Simulation summary

Within r2SCAN+rVV10 with HSE06 band edges, YPt3 (100) on top of AgIn5Se8 (001) (remark: this method failed a lab check: a barrier's change between two metals on one substrate) is found to have an n-SBH of 0.635 eV and a p-SBH of 0.546 eV.

the V3Pt–Si (001) interface was studied in r2SCAN with HSE06 band edges (remark: this method failed its lab check), where its n-SBH equals 0.61 eV and its p-SBH equals 0.51 eV.